[r2SCAN with HSE06 band edges] cubic In₆PtGe₂O₉ (space group Fm3̄m), In_Pt center: E(0/−1) - E_VBM = 1.99 eV, E_CBM - E(0/−1) = 0.55 eV
[r2SCAN] cubic ZnCuSb (space group F4̄3m), 121Sb Mössbauer parameters: Sb isomer shift relative to InSb = 0.11 mm/s, electric quadrupole interaction parameter eQV_zz for antimony = 0.00 mm/s
[r2SCAN] rhombohedral W₁₆Zr₈O₆₃Se (space group R3): theoretical density = 5.05 g/cc, formation energy ΔE_cp relative to the most competing phases = 57 meV atom⁻¹, cohesive energy (E_coh) = 6.65 eV atom⁻¹
[r2SCAN] orthorhombic PdMg₂O₄ (space group Cmmm), 300 K: median v_g (heat carriers, lowest-κ direction) = 3.1 km/s, τ_median of heat carriers along the axis of smallest κ = 17 ps
[PBEsol] orthorhombic HgAg₂GeTe₄ (space group Pmn2₁): R(589 nm) = 38.26 %, n at 589 nm = 3.778, absorption index k at 589 nm = 1.283, n at 193 nm = 1.353, absorption index k at 193 nm = 1.971
[r2SCAN] monoclinic Y₆CO₂N₂ (space group C2/m): CIE L* = 60, CIELAB red-green coordinate a* = 1, colour coordinate b* = 7, CIELAB chroma C* = 7
[r2SCAN] SrMgAu10 (space group Pmmm): Bader partial charge averaged over Sr sites = 1.52 e, Bader partial charge averaged over Mg sites = 1.57 e, Bader partial charge averaged over Au sites = -0.31 e
[PBEsol] tetragonal manganese monosulfide (space group P4₂/mnm), at p = 5 GPa: directional harmonic mean hole mass ⟨1/m_h*⟩⁻¹ = 1.350 mₑ, largest on-site spin moment = 3.292 Bohr magnetons; vs lab value: MnS (α, Fm-3m) at ambient pressure: ordered moment 5 μB (for Mn, 4.2 K)
[SevenNet-0 (machine-learned potential)] ScIrRuAs2 (space group F222): enthalpy of mixing ΔH_mix from the I4/mmm end members ScRu₂As₂ and ScIr₂As₂ = -10.95 meV atom⁻¹
[r2SCAN + SOC] Ca3B2S6 (space group C2/c), electrons: thermoelectric power (TEP) at 300 K with doping of 1e+18 per cubic centimetre = -635 uV/K, thermoelectric power (TEP) at 300 K with doping of 1e+19 per cubic centimetre = -437 uV/K, thermoelectric power (TEP) at 300 K with doping of 1e+20 per cubic centimetre = -244 uV/K, thermoelectric power (TEP) at 300 K with doping of 1e+21 per cubic centimetre = -87 uV/K
[r2SCAN] tetragonal Cu₄PtPd₁₅ (space group P4/mmm): net magnetization = 0.11 T, spin polarization ratio at the Fermi level = -19 %
[PET-OMAD-S (machine-learned potential)] tetragonal Ga₂PN (space group P4/mmm), biaxial ε_∥ = -2.4%, (001) plane: atomic volume = 12.8 Å^3/atom